## HfTaCo2Ir2Zn2 (space group P-4m2)
r²SCAN results
number of electrons in occupied 5d states per Ir atom: 8.1
band center ε_5d − EF of occupied Ir states: -3.21 eV
number of electrons in occupied 3d states per Zn atom: 9.9
band center ε_3d − EF of occupied Zn states: -7.11 eV

## HfNiIr2 intermetallic (space group P4/mmm)
r²SCAN results
DOS at the Fermi level (SOC included): 0.62 per eV per atom
cohesive energy Ec including the spin-orbit interaction: 6.57 eV atom⁻¹

## C18H32Cl2N12O4Zn (space group P-1)
r2SCAN+rVV10 results
number of electrons in occupied 3d states per Zn atom: 10
normalized first moment of the occupied Zn 3d projected density of states about the VBM: -3.90 eV
number of electrons in occupied 2p states per C atom: 2.7
normalized first moment of the occupied C 2p projected density of states about the VBM: -4.73 eV
number of electrons in occupied 2p states per O atom: 5.0
normalized first moment of the occupied O 2p projected density of states about the VBM: -3.79 eV

## yttrium telluride YTe2 (space group Immm)
r2SCAN+rVV10 results
zz component of the Y electric-field-gradient tensor in its principal axis system: -0.83 ×10²¹ V/m²
ηQ(Y): 0.64

## ordered Mg2.5Zn0.5N2 (space group Pmmn), gallium at an interstitial site
the study of a defect (r2SCAN, against HSE06's band edges) results
ΔEf of the defect at midgap under optimal growth conditions for its formation: 0.14 eV

## LaAuGa intermetallic (space group P63/mmc)
LDA results
remark: doubtful: it includes the strain energy of another functional's geometry
formation energy from the elements: -0.78 eV atom⁻¹

## α-silver aluminium oxide, at 6 GPa
PBEsol results
remark: doubtful: the k-mesh, or the interpolation on it, may be too coarse
coefficient of linear expansion at 300 K averaged over the three principal axes: 5.809 10⁻⁶/K
linear expansion coefficient α∥c at 300 K: 2.040 10⁻⁶/K
average Grüneisen parameter at 300 K: 1.201

## C26H20N6O12 (space group P-1)
r2SCAN+rVV10 results
energy above the hull (EAH): 422 meV atom⁻¹
cohesive energy: 5.03 eV atom⁻¹
D_calc: 1.65 g/cm^3

## copper niobium fluoride CuNbF6 (space group Fm-3m), (100) face, top layer F, then CuNbF4, from the bulk band edges
r²SCAN results
conduction band minimum below the vacuum level: 4.49 eV

## cesium potassium cobalt fluoride Cs2KCoF6 (space group Immm)
r2SCAN+U results
largest magnetic moment from the spin density integrated over an atomic sphere: 3.16 Bohr magnetons

## PtAsS (space group P213)
r²SCAN results
number of electrons in occupied 5d states per Pt atom: 8.7
band center ε_5d − EF of occupied Pt states: -4.37 eV
number of electrons in occupied 4s states per As atom: 1.8
band center ε_4s − EF of occupied As states: -11.80 eV
number of electrons in occupied 4p states per As atom: 3.1
band center ε_4p − EF of occupied As states: -5.06 eV

## Ca3Si9B36C (space group R3m)
r2SCAN + spin-orbit coupling results
thermoelectric power of the undoped crystal parallel to the a axis at 900 K: -573 uV/K
undoped c-axis Seebeck coefficient at 900 K: 321 uV/K

## Y3Mg2RhIr2In (space group Amm2), (010) surface, ending in half a plane of Mg over YRhIn
r²SCAN results
electron work function: 3.45 eV

## SrCa2Te3 (space group Immm), interstitial H, in the growth that favours it most
r2SCAN+rVV10 with HSE06 band edges results
charge-state +1 formation energy (EF at the VB maximum): 1.09 eV
charge-state -1 formation energy (EF at the VB maximum): 3.19 eV

## SrSiB2O6 (space group R-3), at T = 600 K
r²SCAN results
median MFP of heat-carrying phonons: 8.6 nm
median velocity of the phonons responsible for heat conduction: 4.0 km/s
median relaxation time of heat-carrying phonons: 2.7 ps

## Ba3B2Se6 (space group C2/m)
r2SCAN+rVV10 results
average second-order on-site IFC of Ba atoms: 58 N/m
average second-order on-site IFC of B atoms: 238 N/m
average second-order on-site IFC of Se atoms: 125 N/m